crystal  space group  case  theory  remark  result
baryte (BaSO4)  -  electron carriers  r²SCAN+SOC  -  (PF/τ)_max (300 K) 4.6 ×10¹⁰ W/(m K² s); (PF/τ)_max (600 K) 10 ×10¹⁰ W/(m K² s); (PF/τ)_max (900 K) 18 ×10¹⁰ W/(m K² s)
CaIrPd  Imma  -  r²SCAN  -  bulk modulus K 140 GPa
Ru2GeSi  P4/mmm  -  r²SCAN  metallic, and in good metals electrons carry most of the heat  Pugh's ratio B/G 2.54; vl 6.35 km s⁻¹; shear wave velocity 3.22 km s⁻¹; Debye-averaged speed of sound 3.61 km s⁻¹; Debye temperature (ΘD) 457 K; theoretical minimum κL 1.3 W/m·K
Fm-3m PbS(100) on P42/mnm GeO2(100)  -  -  r²SCAN+rVV10  -  ideal work of separation 0.40 J/m2; shortest distance across the interface 3.13 Å; dipole potential step across the interface -1.26 eV